Computed values

1. SrNi5As3 (space group Cmcm): PBE cell volume V (Z = 4) 549.4 Å³, volume per atom 15.26 Å³
2. cubic intermetallic MgZrIrAl (space group F4̄3m, No. 216): WC cell volume V (16 atoms) 262.4 Å³
3. monoclinic molybdenum palladium telluride (MoPdTe₄) (space group Cm, No. 8): r2SCAN+rVV10 cell volume V (Z = 2) 303.5 Å³, volume per atom 25.29 Å³
4. LaRuP2 (space group P21/m): r2SCAN cell volume V (Z = 2) 160.9 Å³
5. Cd4ZnSTeSe3 (space group C2): Stillinger-Weber (force field) cell volume V 1090 Å³, number of formula units Z 4, volume per atom 27.24 Å³
6. monoclinic Ti₃Si₃N₈ (space group Pm, No. 6): PBE cell volume V 172.6 Å³, number of formula units Z 1, volume per atom 12.33 Å³
7. MoFeIr2 (space group P4/mmm): PBEsol cell volume V 53.25 Å³, number of atoms in the cell 4, volume per atom 13.31 Å³
8. 2H-VSe2 (space group P63/mmc): LDA (remark: doubtful) cell volume V 110.7 Å³, number of formula units Z 2, volume per atom 18.45 Å³
9. tetragonal TiRb₂Br₄Cl₂ (space group I4/mmm, No. 139): r2SCAN cell volume V 562.2 Å³, number of formula units Z 2
10. monoclinic Si₅C₄Ge (space group Cm, No. 8): HSE06 cell volume V 237.5 Å³, number of formula units Z 2
11. cubic intermetallic Ti₃Mo₅ (space group Im3̄m, No. 229): SCAN+rVV10 cell volume V (16 atoms) 246.9 Å³, volume per atom 15.43 Å³
12. rock-salt BaS (space group Fm-3m): revTPSS cell volume V 264.0 Å³, number of formula units Z 4, volume per atom 33.00 Å³
13. trigonal magnesium cadmium mercury selenide (Mg₃Cd₂HgSe₆) (space group P3m1, No. 156): r2SCAN cell volume V (Z = 1) 332.4 Å³
14. trigonal zirconium nickel gallium antimonide (Zr₂Ni₄GaSb) (space group P3̄m1, No. 164): r2SCAN cell volume V (8 atoms) 121.0 Å³
15. rhombohedral magnesium indium tin selenide (MgIn₄SnSe₈) (space group R3m, No. 160): r2SCAN+rVV10 cell volume V (hexagonal axes, 42 atoms) 1129 Å³, volume per atom 26.89 Å³
16. GeSi4C4Sn (space group Cm): PBEsol cell volume V 259.3 Å³, number of formula units Z 2